Crystal  Space group  Theory  Smallest vertical energy difference, up to 5 eV, between the electron band and the next band near the conduction band edge in HSE06 [eV]
In₃AsTe₆  P-1  HSE  0.12